{"compound": "Al₂Ta₆O₁₁ (aluminum tantalum oxide)", "space_group": "No. 164", "method": "r²SCAN", "volume [Å³ per atom]": 12}
{"compound": "LiBF₄ (lithium fluoroborate)", "space_group": "No. 148", "method": "r2SCAN+rVV10", "computed band gap [eV]": 9.6}
{"compound": "LaCu₂Ge₂ (lanthanum copper germanide)", "space_group": "No. 139", "method": "r2SCAN+rVV10", "volume [Å³ per atom]": 18}
{"compound": "gamma-palladium dichloride", "method": "rev-vdW-DF2", "energy of formation [eV per atom]": -0.6, "experiment": "PdCl2 (phase not stated): formation enthalpy = -199 kJ/mol (298 K)"}
{"compound": "CdB₂S₆", "space_group": "No. 14", "method": "PBE", "volume [Å³ per atom]": 20}
{"compound": "hexagonal molybdenum phosphide", "system": "-1.5% [112̄0] uniaxial strain", "method": "r²SCAN", "density of states within about 0.2 eV of the Fermi level [states/eV per atom]": 0.361, "mean Fermi velocity [10⁵ m/s]": 6.550, "Drude plasma energy (mean over directions) [eV]": 5.569, "resistivity times mean free path, ρλ (mean over directions) [10⁻¹⁶ Ω m²]": 11.36, "energy relative to the unstrained cell [meV/atom]": 3.133, "uniaxial stress, positive in tension [GPa]": -4.680}
{"compound": "Hf-Co-Ni compound HfCo₃Ni₂", "space_group": "No. 191", "method": "PBE", "net moment [μB per atom]": 0.7}
{"compound": "Zn₂Pt₃O₈ (zinc platinum oxide)", "space_group": "No. 12", "system": "NSP calculation", "method": "r²SCAN", "density [g/cm³]": 9.32, "cohesive energy [eV/atom]": 4.20}
{"compound": "Sr-Mg-Ag compound SrMgAg", "space_group": "No. 62", "method": "PBE", "volume [Å³ per atom]": 28}
{"compound": "Lu-Fe-Co compound Lu₂Fe₃Co", "space_group": "No. 166", "method": "PBE", "density [g/cm³]": 10.42, "energy above competing phases [meV/atom]": -10, "cohesive energy [eV/atom]": 4.89, "states at Fermi level [per eV per atom]": 0.57}
{"compound": "Ti₃SnB (titanium tin boride)", "space_group": "No. 221", "system": "(310) slab", "method": "r2SCAN+rVV10", "surface energy [J/m²]": 2.4}
{"compound": "BN", "space_group": "P-6m2", "method": "LDA", "energy relative to the wurtzite structure [meV/atom]": 44.68}